Within r²SCAN+rVV10, Y3Al5O12(110)/Mg2V2O7(001) is found to have a shortest distance across of 1.77 Å. Within r²SCAN+rVV10, a (001)-oriented MgCa3Te4 surface (P4/mmm) (top layer CaTe, then CaTe and MgTe, from the bulk band edges) is found to have a surface electron affinity of 2.85 eV. GaTi2O (P6_3/mmc) was studied in r2SCAN meta-GGA, where its volume equals 12.7 Å³ per atom. Within r2SCAN meta-GGA, Al5Rh6Mg (Immm) is found to have a reflectance (450 nm) of 48 %, a reflectance (550 nm) of 50 %, a reflectance (633 nm) of 51 % and a reflectance (650 nm) of 52 %. Within HSE06 with spin-orbit coupling where it matters, at 300 K, Zn3Se2S (Cc) is found to have a density-of-states mass of the electrons in HSE06 of 0.16 mₑ. Within r²SCAN and r²SCAN+rVV10, ZrTeSe4 (P2/m) is found to have a static dielectric constant of 60.0. Within r2SCAN meta-GGA, Sc2PdCuAl4 (Amm2) is found to have a field gradient Vzz (Pd) of 5.27 ×10²¹ V/m², a field gradient's asymmetry (Pd) of 0.12, a quadrupole coupling size (Pd) of 84.1 MHz, a highest NQR line (Pd) of 25.1 MHz, a field gradient Vzz (Cu) of 2.79 ×10²¹ V/m² and a field gradient's asymmetry (Cu) of 0.31. Within r2SCAN meta-GGA, CuTi2 (I4/mmm) is found to have a rms displacement along one axis at 0 K (Ti) of 0.042 Å and a rms displacement along one axis at 0 K (Cu) of 0.049 Å. Within r²SCANh, TiPoO4 (Pnna) is found to have a magnetic moment of 0.00 μB per atom. Ga2Cr (P4/mmm) was studied in r²SCAN, for the best-conducting or the mean polarisation (remark: above a zero of ε1 at 0.94 eV that is too damped to count), where its energy of the lowest plasmon for the best-conducting or the mean polarisation equals 15.01 eV. Within r2SCAN meta-GGA, Ca3Pt2Ge4 (C2/m) (remark: metallic, and in good metals electrons carry most of the heat) is found to have a bulk over shear modulus of 1.99, a longitudinal sound speed of 4.12 km/s, a transverse sound speed of 2.26 km/s, a mean sound speed of 2.52 km/s, a Debye temperature of 272 K and a minimum lattice thermal conductivity of 0.63 W/(m K). Sn2AuPdBa (P4/nmm) was studied in r2SCAN meta-GGA, where its states at the Fermi level equals 0.49 per eV per atom. Within r2SCAN meta-GGA, NbRhIrGa (I-4m2) is found to have a states at the Fermi level per eV per atom of its element (Nb 4d) of 0.45, a states at the Fermi level per eV per atom of its element (Rh 4d) of 0.27, a states at the Fermi level per eV per atom of its element (Ir 5d) of 0.19, a states at the Fermi level per eV per atom of its element (Ga 4s) of 0.005 and a states at the Fermi level per eV per atom of its element (Ga 4p) of 0.11. PdMg5 (P-62m) was studied in HSE06 hybrid DFT, where its volume equals 19.6 Å³ per atom. Li3V2H2P4O16 (P1) was studied in HSE06 hybrid DFT, where its calculated band gap equals 1.74 eV. Within r²SCAN+rVV10, the PtTe/ML WSSe (S side down) contact is found to have a unrelaxed work of separation of 0.328 J/m², a spacing of 3.398 Å, a work function of the contact of 4.774 eV and a change of vacuum level on adding the sheet of -0.621 eV. Within r²SCAN, against HSE06's band edges, the C_i defect in ordered Mg0.75Hg0.25S (P-43m) is found to have a defect's donor level, below the conduction-band bottom of 1.25 eV, a defect's acceptor level, above the valence-band top of 2.47 eV and a defect's deepest level, from the nearer band edge of 1.38 eV. Within SG4, a (0001)-oriented Pd3Te2 surface (R32) (thickness t = 7.9 Å) is found to have a density of states within about 0.2 eV of the Fermi level of 0.937 states/eV per atom. GaNiCaSr (R3m) was studied in r²SCAN+rVV10, where its interband ε2 (3 eV) equals 4.2 and its interband ε2 (5 eV) equals 2.5. IrLa6O12 (R-3) ((0001) in-plane biaxial strain of +1%) was studied in DFT (PBEsol), where its volume equals 15.8 Å³ per atom. The (011) surface of BaCuScTe3 (Cmcm) (ending in Cu over 2 Te, from the bulk band edges) was studied in HSE06 hybrid DFT, where its surface ionization energy equals 5.09 eV. BaAs (P-62m) was studied in r²SCAN+rVV10, where its energy above hull equals 1 meV/atom, its cohesive energy equals 3.95 eV/atom and its density equals 4.93 g/cm³. The Li_Mg defect in forsterite (Mg2SiO4) (Pnma) (Wyck. 4a, frac. coords. 0 0 0) was studied in r²SCAN with HSE06 band edges (remark: further charges may be stable), where its zero phonon line (electron capture at charge 0) equals 4.83 eV, its relaxation energy (electron capture at charge 0) equals 1.39 eV, its mean phonon energy (electron capture at charge 0) equals 79 meV, its lower bound on the Huang Rhys factor (electron capture at charge 0) equals 17.6, its classical barrier to nonradiative capture (electron capture at charge 0) equals 2.12 eV and its emission peak if radiative (electron capture at charge 0) equals 3.44 eV. Within r2SCAN meta-GGA, IrY3 (Pnma) is found to have a formation energy of -0.60 eV per atom.